Computed values

When La2Ni2Al (Immm) is calculated with r²SCAN, the conventional cell volume (Z = 2) is 208.5 Å³ and the volume per atom is 20.85 Å³.